Calculated properties

r2SCAN run on Br6 La1 Na1 Sr1 (#143) (remark: doubtful) finished: m_h* (harmonic average over directions) = 2.142 m_0
r2SCAN run on Be1 Cd7 Se1 Te7 (#160) finished: m_h* (harmonic average over directions) = 0.289 m_0
r2SCAN+D3(BJ)-ATM run on C10H10Cl2HgN6O2 (P-1) (remark: doubtful) finished: m_h* (harmonic average over directions) = 2.079 m_0
r2SCAN run on Na2 S1 Se1 Sr1 (#156), 3 + 3 superlattice finished: m_h* (harmonic average over directions) = 0.863 m_0
r2SCAN+D4 run on K2TlPO4 (Imm2) (remark: doubtful) finished: m_h* (harmonic average over directions) = 1.334 m_0
r2SCAN+D3(BJ) run on WCl6 (tungsten(VI) chloride) (#148), at 4.5 GPa finished: m_h* (harmonic average over directions) = 0.696 m_0
PBEsol run on Hg1 Mg2 S1 Te3 Zn1 (#8) finished: m_h* (harmonic average over directions) = 0.279 m_0, Hill shear modulus = 15.56 GPa, E_VRH = 41.78 GPa, highest Γ-point phonon frequency of the simulation cell = 327.5 cm⁻¹, Mg2HgZnS4–Mg2HgZnTe4 mixing energy (I-42m endmembers as reference) = 16.54 meV atom⁻¹, polycrystalline Poisson's ratio ν (Hill average) = 0.342
LDA run on CsNO2 (caesium nitrite) (#44) (remark: doubtful) finished: m_h* (harmonic average over directions) = 2.189 m_0
r2SCAN run on Nb1 O10 Ta3 (#8), -0.8% biaxial strain in the (001) plane (remark: doubtful) finished: m_h* (harmonic average over directions) = 2.088 m_0
r2SCAN run on As1 B4 P2 Sb1 (#156) (remark: doubtful: the gap is so narrow that the bands may be inverted) finished: m_h* (harmonic average over directions) = 0.307 m_0
MS1 run on Ba1 Na1 O6 Sc1 W1 (#216) (remark: doubtful) finished: m_h* (harmonic average over directions) = 1.594 m_0
PBEsol run on In1 N2 Sc1 (#12) (remark: doubtful) finished: m_h* (harmonic average over directions) = 0.597 m_0
LAK run on HfTiO4 (hafnium titanate) (#129) (remark: doubtful) finished: m_h* (harmonic average over directions) = 0.665 m_0
rMGGAC run on Br5 Cl1 Cs2 Zr1 (#8) (remark: doubtful) finished: m_h* (harmonic average over directions) = 2.297 m_0
r2SCAN+D3(BJ)-ATM run on In2 Mg1 N4 Zr1 (#121) finished: m_h* (harmonic average over directions) = 1.988 m_0
r2SCAN+rVV10 run on As2 Ga4 P1 Sb1 (#38) (remark: doubtful: the gap is so narrow that the bands may be inverted) finished: m_h* (harmonic average over directions) = 0.102 m_0